First-principles data

r²SCAN+rVV10 predicts that RhPt2S6 [C2/m] has a monolayer WF of 6.46 eV, a net magnetic moment of the monolayer of 0.99 μB per formula unit, a geometric thickness of one layer (without vdW radii) of 2.54 Å, a bulk interlayer spacing of 5.29 Å and a min. interlayer contact length of 3.46 Å.